Simulation summary

r2SCAN meta-GGA run on cadmium zinc oxide (Cd4ZnO5) in I4, tetragonal (remark: signs depend on the cell's orientation) finished: piezoelectric stress coefficient (e14) = 0.00 C/m², piezoelectric stress coefficient (e15) = 0.09 C/m², piezoelectric stress coefficient (e31) = -0.03 C/m², piezoelectric stress coefficient (e33) = -2.40 C/m²
r2SCAN meta-GGA run on AsP3Ru2 in Pm, monoclinic (remark: signs depend on the cell's orientation) finished: piezoelectric stress coefficient (e31) = -0.08 C/m², piezoelectric stress coefficient (e32) = -0.08 C/m², piezoelectric stress coefficient (e33) = -0.09 C/m², piezoelectric stress coefficient (e35) = 0.00 C/m²
r2SCAN meta-GGA run on SrCaNF in R3m (remark: signs depend on the cell's orientation) finished: piezoelectric stress coefficient (e15) = -0.54 C/m², piezoelectric stress coefficient (e22) = 0.35 C/m², piezoelectric stress coefficient (e31) = -0.43 C/m², piezoelectric stress coefficient (e33) = -0.06 C/m²
r2SCAN+rVV10 and r2SCAN run on Mg2STe in I-42d, tetragonal (remark: signs depend on the cell's orientation) finished: piezoelectric stress coefficient (e14) = -0.25 C/m², piezoelectric stress coefficient (e36) = -0.22 C/m²